Simulation summary

## BaYCuSe3 in Cmcm, #63, temperature: 300 K
r²SCAN+rVV10 results
cubic anharmonicity of the forces at classical thermal amplitudes as a percentage of the harmonic term: 20
percent 4-phonon contribution to τ⁻¹ of heat-carrying phonons: 10
percentage of κ_lat carried by phonon coherences: 7